Computed values

trigonal SrLaAl₂Si₂ (P-3m1) | hybrid DFT (HSE06) | ΔE_f -0.6 eV atom⁻¹
triclinic RaCrP₂O₇ (P-1) | r²SCAN+U shifted to the HSE06 gap | refractive index n (λ → ∞) 1.66 | high-frequency dielectric constant ε_∞ 2.77 | index of refraction n for 589 nm light 1.68 | birefringence in the long-wavelength limit 0.020 | birefringence Δn at 589 nm 0.021 | Abbe value 76